Zr3TiPd4Sn4 (P-43m) was studied in GGA-PBEsol, where its volume of the unit cell equals 246.3 Å³, its number of formula units Z equals 1 and its volume per atom equals 20.53 Å³.
InGa5N3Sb3 (Cm) was studied in GGA-PBEsol, where its unit cell volume equals 469.4 Å³ and its number of formula units Z equals 2.